AuCs₂AsI₆ (space group P4/mmm) / MACE-MPA-0 (machine-learned potential) / conventional cell volume 428.0 Å³ / number of atoms in the cell 10